Computed values

compound & symmetry & theory & calculated band gap [eV] \\
\hline
monoclinic LiNiBr$_{4}$ & P2$_{1}$/c & HSE06 & 0.55 \\